First-principles data

According to PET-MAD-S 1.6 (machine-learned potential), CuLiClBr (R3m, no. 160) has a volume of the conventional unit cell (hexagonal axes) of 260.6 Å³, a number of formula units Z of 3 and a volume per atom of 21.71 Å³.
According to r2SCAN meta-GGA, Ga$_{4}$PAs$_{2}$Sb (I-4, no. 82) has a unit cell volume (16 atoms) of 375.8 Å³ and a volume per atom of 23.49 Å³.
At the DFT (PBE) level, ZnTe (F-43m) shows a unit cell volume of 236.0 Å³ and a number of atoms in the cell of 8.
At the PET-MAD-S 1.6 (machine-learned potential) level, HgLiRbF$_{6}$ (P312, no. 149) shows a cell volume of 156.4 Å³ and a number of atoms in the cell of 9.
At the r2SCAN meta-GGA level, ReBi$_{3}$O$_{8}$ (I2$_{1}$3, no. 199) shows a cell volume V of 1553 Å³, a number of atoms in the cell of 96 and a volume per atom of 16.18 Å³.
At the r2SCAN meta-GGA level, Ca2Pd4Sn3 (Cmce) shows a volume of the unit cell (Z = 4) of 746.6 Å³.
According to r2SCAN meta-GGA, TbFe₂Si₂ (#139) has a cell volume V of 156.5 Å³, a number of formula units Z of 2 and a volume per atom of 15.65 Å³.
According to DFT (PBEsol), Nb$_{40}$Rb$_{2}$Sb$_{11}$Te$_{4}$I$_{2}$ (Imm2, no. 44) has a unit-cell volume (Z = 2) of 2509 Å³.